{"formula": "WLu2O6", "sg": "P2/c, monoclinic", "case": "V_Lu^×, 4g position, fractional coordinates 0.3, 0.32, 0.92, Lu-rich chemical potential", "xc": "r2SCAN meta-GGA", "formation energy E_f [eV]": 13.12}
{"formula": "AlAg7Au3", "sg": "P3, trigonal", "case": "V_Ag^× (next to 9 Ag and 3 Au), 33-atom simulation cell, with respect to the elemental phases", "xc": "AM05", "remark": "doubtful: it includes the strain energy of another functional's geometry", "formation energy E_f [eV]": 1.15}
{"formula": "V3Zn2O8", "sg": "C2/m, monoclinic", "case": "v_V^×, under V-rich growth conditions, 2a site at x = 0, y = 0, z = 0", "xc": "r²SCAN+U", "formation energy E_f [eV]": 4.89}
{"formula": "W2NbS3Se3", "sg": "P3m1, trigonal", "case": "V_Se^× (site 1 of 3), 36-atom simulation cell, with respect to the elemental phases", "xc": "r²SCAN+SOC", "remark": "doubtful: it includes the strain energy of another functional's geometry", "formation energy E_f [eV]": 1.90}
{"formula": "GaMg2AgS4", "sg": "I-42m, tetragonal", "case": "V_Ga^×, gallium-rich environment", "xc": "r2SCAN meta-GGA", "formation energy E_f [eV]": 5.39}
{"formula": "In4SnMgSe8", "sg": "R3m, rhombohedral", "case": "V_In^× (4-fold site), 28-atom simulation cell, with respect to the elemental phases", "xc": "PET-OMAD-S (machine-learned potential)", "formation energy E_f [eV]": 0.57}
{"formula": "LaYO3", "sg": "P-6m2", "case": "neutral Y vacancy, 30-atom cell, from the pure elements", "xc": "DFT (PBEsol)", "formation energy E_f [eV]": 11.96}
{"formula": "Fe12Sm2P7", "sg": "P-6, hexagonal", "case": "V_P^×, Wyckoff 1e, x = 2/3, y = 1/3, z = 0, P-rich chemical potentials", "xc": "r2SCAN meta-GGA", "formation energy E_f [eV]": 2.08}